Simulation summary

MoAlGe (space group F222) by DFT (r2SCAN) => calculated density 7.22 g/cc, formation energy with respect to competing phases 29 meV per atom, E_coh per atom 4.60 eV/atom, N(EF) 0.55 per eV per atom
TiNaKF6 (space group P312) by DFT (r2SCAN) => principal component of the electric field gradient at the potassium site -0.42 ×10²¹ V/m², K quadrupolar asymmetry parameter ηQ 0.00, K quadrupolar coupling magnitude 0.610 MHz, highest ν_NQR(K) 0.305 MHz, principal component of the electric field gradient at the sodium site 0.69 ×10²¹ V/m², Na quadrupolar asymmetry parameter ηQ 0.00